Calculated properties

Bi$_4$F$_{13}$K (I$\bar{4}$), sulfur replacing fluorine, 8g site at (0.12, 0.77, 0.28), under growth conditions most favorable to the defect
functional: r2SCAN with HSE06 band edges
remark: further charges may be stable
formation energy (E$_F$ = E$_g$/2): 1.61 eV

C$_{14}$H$_{16}$CdN$_{10}$O$_8$ (P$\bar{1}$)
functional: r2SCAN+rVV10
n-type DOS effective mass: 5.4 m_0
N$_C$ (300 K): 3.1e+20 cm^-3
energy offset of the second conduction band from the first: 0.08 eV
effective mass of holes: 2.4 m_0
valence band DOS mass: 3.7 m_0
hole effective density of states (Nv) at 300 K: 1.8e+20 cm^-3

Br$_7$PuRb$_3$ (Cm)
functional: r2SCAN+U
average Rb Bader charge: 0.88 e
average Pu Bader charge: 2.11 e
average Br Bader charge: -0.68 e

Mg2Rh3In2 (R-3m)
functional: r2SCAN
occupation n_4d per Rh atom: 8.7
centroid of the occupied Rh 4d PDOS (E$_F$ = 0): -2.08 eV
occupation n_5s per In atom: 1.2
centroid of the occupied In 5s PDOS (E$_F$ = 0): -6.13 eV
occupation n_5p per In atom: 2.2
centroid of the occupied In 5p PDOS (E$_F$ = 0): -3.20 eV

ThSi2-type yttrium disilicide (I4$_1$/amd)
functional: GAM
formation energy per atom: -0.45 eV atom⁻¹

Sn$_2$TaTi$_5$ (I4/mmm)
functional: r2SCAN
wavelength at the reflectance minimum: 660 nm
reflectance at the dip: 49 %

PbTi3O7 (P21/m), holes
functional: HSE06+SOC
300 K Seebeck coefficient when doped to 1e+18 carriers per cubic centimeter: 641 uV/K
300 K Seebeck coefficient when doped to 1e+19 carriers per cubic centimeter: 442 uV/K
300 K Seebeck coefficient when doped to 1e+20 carriers per cubic centimeter: 246 uV/K
300 K Seebeck coefficient when doped to 1e+21 carriers per cubic centimeter: 67 uV/K

Ni$_2$S$_4$Zr (P4$_1$22)
functional: r2SCAN+rVV10
mass per unit volume: 4.46 g/cm3
energy above the lowest-energy combination of other phases: 89 meV atom⁻¹
cohesive energy: 4.98 eV atom⁻¹
electronic DOS g(E$_F$): 0.25 per eV per atom

Cd$_3$Hg$_2$Se$_6$Zn (P1)
functional: HSE06
average distance between Cd and its 4 nearest neighbours: 2.654 Å

Li$_4$O$_6$RuTc (C2)
functional: r2SCAN
formation energy per atom: -1.86 eV atom⁻¹

AcCrGeO$_6$ (P$\bar{3}$1c)
functional: r2SCAN+U
hole effective density of states (Nv) at 300 K: 3.9e+20 cm^-3
splitting between the top valence band and the next same-spin band: 0.00 eV
E$_{VBM}$ − E$_{VBM}$(opposite spin): 0.65 eV

BaCaCuS$_3$ (C2/m)
functional: r2SCAN
average Ba Bader charge: 1.50 e
average Ca Bader charge: 1.50 e
average Cu Bader charge: 0.57 e
average S Bader charge: -1.19 e

Pnma GeSe(100)/P2$_1$2$_1$2$_1$ BaGeO$_3$(001) interface
functional: r2SCAN+rVV10 with HSE06 band edges
valence band step from the substrate to the film: 3.28 eV
conduction band step from the substrate to the film: -0.89 eV

copper(I) gallium oxide (Pna2$_1$)
functional: r2SCAN
mass-specific isochoric heat capacity at 298 K: 0.482 J/(g K)

AlTmZn (P6$_3$/mmc)
functional: r2SCAN
formation energy per atom: -0.39 eV atom⁻¹

Mg$_6$O$_8$Zr (Fm$\bar{3}$m), zirconium on the magnesium site
functional: r2SCAN with HSE06 band edges
remark: The perfect crystal gains by a distortion that a defect or a carrier set off in another calculation, so it is probably unstable at 0 K, and these numbers are for the undistorted form
zero-phonon line (ZPL) for hole capture at q = +1: 4.51 eV
relaxation energy for hole capture in charge state +1: 1.41 eV
mean phonon energy of the q → q + 1 hole-capture transition with q = +1: 66 meV
lower bound on the HR factor for hole capture at charge +1: 21.2
vertical emission energy for radiative hole capture by the +1 state: 3.10 eV

Ga$_2$NiRh$_4$Zn (P4/mmm)
functional: r2SCAN
bulk modulus B$_0$: 215 GPa

AlLuO$_8$Ta$_2$ (P2/m)
functional: PBEsol
hole conductivity effective mass (directional harmonic mean): 2.314 m_0
G$_{Hill}$: 100.7 GPa
polycrystalline Young's modulus (Hill): 260.2 GPa
Poisson's ratio from the Hill-averaged bulk and shear moduli: 0.292
polycrystalline longitudinal sound velocity: 6.402 km/s

yttrium(III) fluoride (P6$_3$/m), hafnium replacing yttrium
functional: r2SCAN with HSE06 band edges
full width at half maximum of the emission band at 300 K for hole capture at charge 0: 0.83 eV

CrO$_{24}$P$_6$Sb$_2$V$_3$ (P1)
functional: r2SCAN+U
hole effective density of states (Nv) at 300 K: 4.1e+20 cm^-3
splitting between the top valence band and the next same-spin band: 0.02 eV
E$_{VBM}$ − E$_{VBM}$(opposite spin): 0.09 eV

C$_{13}$H$_{14}$N$_4$S (Pc)
functional: r2SCAN
non-SOC r2SCAN band gap: 3.21 eV

Cs$_3$F$_6$Sb (R3)
functional: r2SCAN
remark: doubtful
hole conductivity effective mass (directional harmonic mean): 4.589 m_0

As$_2$Rb$_2$SrYb (P$\bar{4}$m2)
functional: r2SCAN+rVV10
atomic volume: 36.3 Å³/atom

AsGaSZn (R3m)
functional: r2SCAN
longitudinal piezoelectric e constant maximised over direction: 0.15 C m⁻²
maximum longitudinal piezoelectric coefficient d$_{33}$*: 1.3 pC/N
maximum shear piezoelectric response d$_{shear}$: 2.1 pC/N
absolute value of the hydrostatic piezoelectric modulus d$_h$: 0.8 pC/N
maximum longitudinal g coefficient: 12.8 mV m/N
highest electromechanical coupling constant K² (thickness mode): 0.2 %

Nb$_2$V$_9$ (C2/m)
functional: LDA
theoretical electronic band gap: 0.00 eV

Pd$_4$Sb$_3$Sr$_2$Ti (P$\bar{4}$m2)
functional: r2SCAN
average Bader volume per Sr atom: 19.1 Å³
average Bader volume per Ti atom: 13.9 Å³
average Bader volume per Pd atom: 23.5 Å³
average Bader volume per Sb atom: 26.3 Å³

Au$_4$GePd$_4$ (I4/mmm)
functional: rev-vdW-DF2
formation energy per atom: -0.13 eV atom⁻¹

C$_{30}$H$_{24}$N$_4$O$_2$ (P1)
functional: r2SCAN+rVV10 shifted to the HSE06 gap
energy at which direct absorption first reaches 1 per micrometre: 3.16 eV
theoretical absorption threshold measured from the band-gap energy: 0.02 eV
energy at which direct absorption first reaches 10 per micrometre: 3.16 eV
direct-transition absorption coefficient α(589 nm): 0.00 per μm
theoretical maximum power conversion efficiency of a 0.5 μm thick solar cell from direct absorption: 2.0 %

tricesium antimonide (P6$_3$/mmc)
functional: r2SCAN
non-SOC r2SCAN band gap: 0.36 eV
experiment: Cs3Sb (phase not stated): band gap 1.6 eV (direct)

InGa2AlO6 (R-3), (11-20) surface, 7.8 Å film
functional: PBEsol
surface formation energy: 1.28 J m⁻²

AgGaS$_5$Zn$_3$ (P1), vacant zinc site, 1a site (0.01, 0.79, 0.41), most favorable growth conditions for the defect
functional: r2SCAN with HSE06 band edges
remark: further charges may be stable
formation energy (E$_F$ = E$_g$/2): 0.77 eV

HoNiGe (Pnma)
functional: r2SCAN
ρλ product along the least favorable axis: 22.2 ×10⁻¹⁶ Ω m²